Computed values

formula & symmetry & theory & r²SCAN energy gap without spin-orbit interaction [eV] \\
\hline
C10H15N3O4 & Pc, No. 7 & r²SCAN & 1.96 \\